* KTl2NbO4 in Pmn21: r²SCAN+rVV10 theoretical band gap energy E_g of the free-standing monolayer 3.73 eV, theoretical single-layer band gap including spin-orbit interaction 3.58 eV
* CrSbO2F6 in #2: r²SCAN+U+rVV10 theoretical band gap energy E_g of the free-standing monolayer 1.10 eV, theoretical lowest single-layer direct bandgap 1.10 eV, theoretical single-layer band gap including spin-orbit interaction 1.10 eV
* C16H6O8Pb2 in #12: HSE06 theoretical band gap energy E_g of the free-standing monolayer 3.29 eV
* GaSe in #160: HSE06 theoretical band gap energy E_g of the free-standing monolayer 2.97 eV
* Fe2PdBr6Cl2 in #147: HSE06 theoretical band gap energy E_g of the free-standing monolayer 2.13 eV
* TaRhTe4 in #31: r²SCAN+rVV10 theoretical band gap energy E_g of the free-standing monolayer 0.00 eV
* PtV2Se6 in C2/m: r²SCAN+rVV10 theoretical band gap energy E_g of the free-standing monolayer 0.00 eV
* C8H7BF3K in Pca21: HSE06 theoretical band gap energy E_g of the free-standing monolayer 4.15 eV
* Na2ZrI6 in #148: HSE06 theoretical band gap energy E_g of the free-standing monolayer 2.94 eV
* LuCl3 in R-3: HSE06 theoretical band gap energy E_g of the free-standing monolayer 6.70 eV
* GdBr2F in #194: HSE06 theoretical band gap energy E_g of the free-standing monolayer 5.02 eV
* C4H8CaO10P2 in #13: HSE06 theoretical band gap energy E_g of the free-standing monolayer 7.02 eV
* Tl2(SeO3)3 in #14: HSE06 theoretical band gap energy E_g of the free-standing monolayer 3.99 eV
* HfSe5 in #63: r²SCAN+rVV10 theoretical band gap energy E_g of the free-standing monolayer 0.00 eV